Computed values

With DFT (r2SCAN), we obtain for bismuth magnesium hafnium oxide (Bi2MgHfO6) (No. 14) a rms displacement along one axis at 0 K (Bi) of 0.033 Å, a rms displacement along one axis at 0 K (Mg) of 0.051 Å, a rms displacement along one axis at 0 K (Hf) of 0.029 Å and a rms displacement along one axis at 0 K (O) of 0.060 Å. Calculations on barium zinc tantalum oxide (Ba3ZnTa2O9) (No. 164) with hybrid DFT (HSE06) yield a calculated least direct gap of 5.16 eV, a calculated band gap with spin-orbit coupling of 4.92 eV and a calculated least direct gap with spin-orbit coupling of 5.04 eV.